r2SCAN+U run on LaCrO3 [Pnma], at 300 K finished: frequency at 50% cumulative lattice thermal conductivity for 100 nm grains = 81 cm^-1, frequency at 90% cumulative lattice thermal conductivity for 100 nm grains = 319 cm^-1
r2SCAN meta-GGA run on Tb4N2Se3 [C2/m], at 300 K finished: frequency at 50% cumulative lattice thermal conductivity for 100 nm grains = 65 cm^-1, frequency at 90% cumulative lattice thermal conductivity for 100 nm grains = 187 cm^-1
r2SCAN+U run on Ca2MgFe(CO3)4 [P-1], at 600 K finished: frequency at 50% cumulative lattice thermal conductivity for 100 nm grains = 82 cm^-1, frequency at 90% cumulative lattice thermal conductivity for 100 nm grains = 237 cm^-1
r2SCAN+rVV10 run on Ba5SrS6 [C2/m], at 600 K finished: frequency at 50% cumulative lattice thermal conductivity for 100 nm grains = 48 cm^-1, frequency at 90% cumulative lattice thermal conductivity for 100 nm grains = 105 cm^-1
r2SCAN meta-GGA run on HoBi2O4Br [P4/mmm], at 300 K finished: frequency at 50% cumulative lattice thermal conductivity for 100 nm grains = 71 cm^-1, frequency at 90% cumulative lattice thermal conductivity for 100 nm grains = 319 cm^-1
r2SCAN+rVV10 run on FeS [Cmme], at 300 K finished: frequency at 50% cumulative lattice thermal conductivity for 100 nm grains = 70 cm^-1, frequency at 90% cumulative lattice thermal conductivity for 100 nm grains = 166 cm^-1
r2SCAN meta-GGA run on B2SO6 [Ibam], at 300 K finished: frequency at 50% cumulative lattice thermal conductivity for 100 nm grains = 138 cm^-1, frequency at 90% cumulative lattice thermal conductivity for 100 nm grains = 369 cm^-1
r2SCAN meta-GGA run on half-Heusler ScPdBi, at 600 K finished: frequency at 50% cumulative lattice thermal conductivity for 100 nm grains = 53 cm^-1, frequency at 90% cumulative lattice thermal conductivity for 100 nm grains = 93 cm^-1
r2SCAN meta-GGA run on Sr5V3O12(O2) [P6_3/m], at 300 K finished: frequency at 50% cumulative lattice thermal conductivity for 100 nm grains = 56 cm^-1, frequency at 90% cumulative lattice thermal conductivity for 100 nm grains = 249 cm^-1
r2SCAN meta-GGA run on Zn3Ga2Se6 [R3], at 600 K finished: frequency at 50% cumulative lattice thermal conductivity for 100 nm grains = 40 cm^-1, frequency at 90% cumulative lattice thermal conductivity for 100 nm grains = 75 cm^-1
r2SCAN+U run on MnZrSnO6 [P4_2nm], at 600 K finished: frequency at 50% cumulative lattice thermal conductivity for 100 nm grains = 106 cm^-1, frequency at 90% cumulative lattice thermal conductivity for 100 nm grains = 260 cm^-1
r2SCAN meta-GGA run on La2ScGaO6 [P2_1/c], at 600 K finished: frequency at 50% cumulative lattice thermal conductivity for 100 nm grains = 60 cm^-1, frequency at 90% cumulative lattice thermal conductivity for 100 nm grains = 272 cm^-1
r2SCAN meta-GGA run on orthorhombic-I ZrO2 [Pbca], at 300 K finished: frequency at 50% cumulative lattice thermal conductivity for 100 nm grains = 115 cm^-1, frequency at 90% cumulative lattice thermal conductivity for 100 nm grains = 376 cm^-1
r2SCAN+rVV10 run on Ag2BiInS4 [Pmn2_1], at 300 K finished: frequency at 50% cumulative lattice thermal conductivity for 100 nm grains = 30 cm^-1, frequency at 90% cumulative lattice thermal conductivity for 100 nm grains = 169 cm^-1
r2SCAN meta-GGA run on Ge2B2O5 [P1], at 600 K finished: frequency at 50% cumulative lattice thermal conductivity for 100 nm grains = 49 cm^-1, frequency at 90% cumulative lattice thermal conductivity for 100 nm grains = 253 cm^-1
r2SCAN+U run on RbV(SO4)2 [R-3], at 300 K finished: frequency at 50% cumulative lattice thermal conductivity for 100 nm grains = 76 cm^-1, frequency at 90% cumulative lattice thermal conductivity for 100 nm grains = 340 cm^-1
r2SCAN+U run on Mg6MnO8 [Fm-3m], at 300 K finished: frequency at 50% cumulative lattice thermal conductivity for 100 nm grains = 162 cm^-1, frequency at 90% cumulative lattice thermal conductivity for 100 nm grains = 429 cm^-1
r2SCAN meta-GGA run on Cu3Mg2SbO6 [R-3c], at 300 K finished: frequency at 50% cumulative lattice thermal conductivity for 100 nm grains = 117 cm^-1, frequency at 90% cumulative lattice thermal conductivity for 100 nm grains = 290 cm^-1
r2SCAN meta-GGA run on CaZnAsF [P4/nmm], at 300 K finished: frequency at 50% cumulative lattice thermal conductivity for 100 nm grains = 84 cm^-1, frequency at 90% cumulative lattice thermal conductivity for 100 nm grains = 249 cm^-1
r2SCAN+rVV10 run on Ba2SrAl2As4 [C2/m], at 300 K finished: frequency at 50% cumulative lattice thermal conductivity for 100 nm grains = 56 cm^-1, frequency at 90% cumulative lattice thermal conductivity for 100 nm grains = 138 cm^-1
r2SCAN meta-GGA run on BaY2CuO5 [Pnma], at 300 K finished: frequency at 50% cumulative lattice thermal conductivity for 100 nm grains = 65 cm^-1, frequency at 90% cumulative lattice thermal conductivity for 100 nm grains = 249 cm^-1
r2SCAN meta-GGA run on Sr2InNbO6 [P2_1/c], at 600 K finished: frequency at 50% cumulative lattice thermal conductivity for 100 nm grains = 73 cm^-1, frequency at 90% cumulative lattice thermal conductivity for 100 nm grains = 329 cm^-1
r2SCAN+U run on Ba3Ta2VO9 [P-3m1], at 300 K finished: frequency at 50% cumulative lattice thermal conductivity for 100 nm grains = 99 cm^-1, frequency at 90% cumulative lattice thermal conductivity for 100 nm grains = 325 cm^-1
r2SCAN meta-GGA run on Al2GeO4 [Ama2], at 600 K finished: frequency at 50% cumulative lattice thermal conductivity for 100 nm grains = 80 cm^-1, frequency at 90% cumulative lattice thermal conductivity for 100 nm grains = 314 cm^-1
r2SCAN meta-GGA run on BaMg2V2O8 [R-3], at 600 K finished: frequency at 50% cumulative lattice thermal conductivity for 100 nm grains = 118 cm^-1, frequency at 90% cumulative lattice thermal conductivity for 100 nm grains = 393 cm^-1
r2SCAN meta-GGA run on Ho2O2S [P-3m1], at 600 K finished: frequency at 50% cumulative lattice thermal conductivity for 100 nm grains = 87 cm^-1, frequency at 90% cumulative lattice thermal conductivity for 100 nm grains = 181 cm^-1
r2SCAN meta-GGA run on SnB4S7 [Pmn2_1], at 600 K finished: frequency at 50% cumulative lattice thermal conductivity for 100 nm grains = 129 cm^-1, frequency at 90% cumulative lattice thermal conductivity for 100 nm grains = 338 cm^-1
r2SCAN+U run on CaNi(CO3)2 [R-3], at 300 K finished: frequency at 50% cumulative lattice thermal conductivity for 100 nm grains = 99 cm^-1, frequency at 90% cumulative lattice thermal conductivity for 100 nm grains = 218 cm^-1
r2SCAN meta-GGA run on Zn2CrN3 [Cmc2_1], at 600 K finished: frequency at 50% cumulative lattice thermal conductivity for 100 nm grains = 79 cm^-1, frequency at 90% cumulative lattice thermal conductivity for 100 nm grains = 179 cm^-1